Calculated properties

PBEsol+DMFT gives tetragonal Y2CoNi3Ge4 in P-4m2 a Sommerfeld parameter γ of 21.29 mJ/(mol K²).